First-principles data

compound & symmetry & system & method & transition level ε(+1/-1) measured from the VBM [eV] & transition level ε(+1/-1) measured down from the CBM [eV] \\
\hline
SrAl2Se4 & Cccm & interstitial H & r2SCAN+rVV10 with HSE06 band edges & 2.03 & 2.07 \\